Simulation summary

[r2SCAN+rVV10] tetragonal Mg2AlAsN4 [I-4]: cell volume (Z = 2) = 183.5 Å³
[GGA-PBEsol] BaB6 [Pm-3m]: cell volume V = 76.69 Å³, number of formula units Z = 1
[HSE06 hybrid DFT] orthorhombic La2Ir [Pnnm] (remark: doubtful): cell volume = 203.4 Å³, number of atoms in the cell = 6
[r2SCAN+rVV10] Zn2S3 [P21]: unit-cell volume (Z = 16) = 1644 Å³
[r2SCAN meta-GGA] cubic Li2MgGa [F-43m]: unit cell volume (16 atoms) = 273.1 Å³
[r2SCAN+D3(BJ)-ATM+SOC] rhombohedral BeZnSe2 [R3m]: volume of the unit cell (hexagonal axes, 12 atoms) = 236.5 Å³
[r2SCAN meta-GGA] Y2CoMnCSi2 [Cm]: cell volume = 216.1 Å³, number of formula units Z = 2
[PET-OMat-S (machine-learned potential)] orthorhombic Sc2GaN3 [Cmc21]: volume of the unit cell = 311.3 Å³, number of atoms in the cell = 24
[PET-OMat-S (machine-learned potential)] CrW2 [C2/m]: unit cell volume = 177.1 Å³, number of atoms in the cell = 12
[BEEF-vdW] monoclinic Ca2Pt2Ga [C2/m]: unit cell volume (Z = 2) = 220.2 Å³
[MACE-MPA-0 (machine-learned potential)] Ta2Nb4O15 [Cm]: unit-cell volume (42 atoms) = 563.4 Å³
[GGA-PBE] hexagonal RbTiCl3 [P-6m2]: volume of the conventional unit cell = 269.9 Å³, number of formula units Z = 2
[r2SCAN+rVV10] VNiGa [I4mm]: conventional cell volume = 73.70 Å³, number of formula units Z = 2
[SevenNet-l3i5 (machine-learned potential)] trigonal Nd2CN2O2 [P-3m1]: cell volume (Z = 1) = 111.4 Å³, volume per atom = 15.92 Å³
[r2SCAN meta-GGA] Cr4B [Cmcm]: cell volume V = 658.8 Å³, number of formula units Z = 12
[HSE06 hybrid DFT] orthorhombic Ti3Ge [Cmcm]: cell volume = 253.7 Å³, number of formula units Z = 4, volume per atom = 15.86 Å³
[r2SCAN meta-GGA] cubic NaIF6 [Fm-3m]: unit-cell volume (32 atoms) = 624.3 Å³, volume per atom = 19.51 Å³
[r2SCAN meta-GGA] orthorhombic ThRe2SiC [Cmcm]: conventional cell volume (20 atoms) = 324.0 Å³
[GGA-PBE] HoFeTl [Pnma]: cell volume (Z = 4) = 258.7 Å³, volume per atom = 21.56 Å³
[r2SCAN meta-GGA] cubic hafnium monosulfide (HfS) [Fm-3m]: unit cell volume = 136.5 Å³, number of formula units Z = 4, volume per atom = 17.06 Å³
[BEEF-vdW] cubic Li3Ga [Fm-3m]: unit cell volume (Z = 4) = 254.7 Å³
[DFT-LDA] W2Mo [P-3m1]: unit cell volume = 46.20 Å³, number of formula units Z = 1
[HSE06+D3] triclinic Hf3Se2S3Te [P1]: volume of the conventional unit cell = 228.2 Å³, number of atoms in the cell = 9, volume per atom = 25.36 Å³
[EAM (force field)] tetragonal Mo2Co5NiAl4 [I4/mmm] (remark: doubtful: it relaxed to a cell whose proportions differ from the given one's by over 8%): volume of the unit cell (Z = 2) = 331.6 Å³, volume per atom = 13.82 Å³